r2SCAN predicts that CaGeF6 (space group P312, No. 149) has a formation energy relative to the convex hull of 7 meV/atom, an atomisation energy per atom of 4.70 eV/atom and a calculated density of 3.47 g cm⁻³.
r2SCAN predicts that the 99Ru Mössbauer effect in Y2Ru2Ge (space group C2/c, No. 15) has a Ru isomer shift relative to Ru metal of 0.05 mm/s, a Mössbauer quadrupole coupling of ruthenium of -0.50 mm/s, a Vzz(Ru) of -6.40 ×10²¹ V/m² and a ηQ(Ru) of 0.55.
r2SCAN+rVV10 gives C4H16Cl2CuN4O8 (space group P-1) a single-crystal elastic constant C44 of 8.7 GPa, a single-crystal elastic constant C55 of 9.5 GPa, a single-crystal elastic constant C66 of 13.4 GPa, a single-crystal elastic constant C14 of 4.8 GPa, a single-crystal elastic constant C15 of 3.2 GPa and a single-crystal elastic constant C16 of 4.5 GPa.
r2SCAN+rVV10 with HSE06 band edges gives a film of CuTe(001) on Ca3VN3(001) (remark: this method failed a lab check: a barrier's change between two metals on one substrate) an n-type SBH of 0.413 eV and a p-type SBH of 1.49 eV.
r2SCAN+rVV10 gives Pmc21 AlInN2(100) [wurtzite (11-20)] on Cm InGa3N4(010) [wurtzite (11-20)] an interfacial work of separation of 4.28 J m-2, a shortest interfacial contact distance of 1.88 angstrom and an interface dipole barrier of 0.32 eV.
r2SCAN+rVV10 predicts that NiAl(110) grown on BaPd(010) has an interfacial work of separation of 1.16 J m-2, a shortest interfacial contact distance of 3.20 angstrom and a V_CPD of 2.68 eV.
HSE06+SOC gives electrons in CaGeO3 wollastonite (space group P-1) a Seebeck coefficient S at T = 900 K and doping concentration 1e+18 cm⁻³ of -536 μV K⁻¹, a Seebeck coefficient S at T = 900 K and doping concentration 1e+19 cm⁻³ of -340 μV K⁻¹ and a Seebeck coefficient S at T = 900 K and doping concentration 1e+20 cm⁻³ of -158 μV K⁻¹.
r2SCAN+rVV10 predicts that Ra2H2S (space group P-3m1) has an average QTAIM atomic volume of Ra of 33.4 Å^3, an average QTAIM atomic volume of H of 16.8 Å^3 and an average QTAIM atomic volume of S of 37.8 Å^3.